Q: What does r2SCAN meta-GGA give for ScMgPdCu [F-43m, No. 216]?
A: The distance to the convex hull is 26 meV atom⁻¹, the energy of cohesion is 3.94 eV per atom, the Fermi-level density of states is 0.60 per eV per atom, the band value of the electronic specific heat coefficient is 5.68 mJ/(mol K²) and the density ρ is 6.02 g/cm^3.

Task: estimate the r2SCAN meta-GGA result for Ta5Nb3 [P4/mmm].
Answer: distance to the convex hull 9 meV atom⁻¹, energy of cohesion 7.38 eV per atom, Fermi-level density of states 1.31 per eV per atom, band value of the electronic specific heat coefficient 24.72 mJ/(mol K²), density ρ 13.61 g/cm^3 and formation energy with SOC 0.000 eV per atom

Task: estimate the r2SCAN meta-GGA result for UNi2P2 [I4/mmm].
Answer: distance to the convex hull 60 meV atom⁻¹, energy of cohesion 5.20 eV per atom, Fermi-level density of states 0.48 per eV per atom, band value of the electronic specific heat coefficient 5.65 mJ/(mol K²), density ρ 9.66 g/cm^3 and formation energy with SOC -0.894 eV per atom

Task: estimate the r2SCAN meta-GGA result for Y3Cu2Ga7 [R-3m, No. 166].
Answer: distance to the convex hull 85 meV atom⁻¹, energy of cohesion 3.88 eV per atom, Fermi-level density of states 0.30 per eV per atom, band value of the electronic specific heat coefficient 8.4 mJ/(mol K²) and density ρ 6.89 g/cm^3

Task: estimate the r2SCAN meta-GGA result for Ag4Zn [C2/m, No. 12].
Answer: distance to the convex hull 10 meV atom⁻¹, energy of cohesion 2.60 eV per atom, Fermi-level density of states 0.26 per eV per atom, band value of the electronic specific heat coefficient 3.05 mJ/(mol K²) and density ρ 9.92 g/cm^3

Task: estimate the r2SCAN meta-GGA result for YbGaGe [P63/mmc, No. 194].
Answer: distance to the convex hull 0.0 meV atom⁻¹, energy of cohesion 3.58 eV per atom, Fermi-level density of states 0.43 per eV per atom, band value of the electronic specific heat coefficient 3.03 mJ/(mol K²), density ρ 8.31 g/cm^3 and formation energy with SOC -0.667 eV per atom

Task: estimate the r2SCAN meta-GGA result for Hf3Zn2In [P4/mmm, No. 123].
Answer: distance to the convex hull 53 meV atom⁻¹, energy of cohesion 4.28 eV per atom, Fermi-level density of states 0.75 per eV per atom, band value of the electronic specific heat coefficient 10.62 mJ/(mol K²), density ρ 11.43 g/cm^3 and formation energy with SOC -0.208 eV per atom

Q: What does r2SCAN meta-GGA give for La3In5 [Cmcm, No. 63]?
A: The distance to the convex hull is 0.0 meV atom⁻¹, the energy of cohesion is 3.66 eV per atom, the Fermi-level density of states is 0.63 per eV per atom, the band value of the electronic specific heat coefficient is 11.84 mJ/(mol K²) and the density ρ is 6.95 g/cm^3.